Calculated properties

Hf3B2N2 (space group P63/mmc) (partner: Cu(111), face: (0 0 1)) was studied in r2SCAN+rVV10, where its r2SCAN+rVV10 work of adhesion Wad with Cu(111) equals 4.33 J m-2 and its r2SCAN+rVV10 wetting ratio with Cu(111) equals 1.16.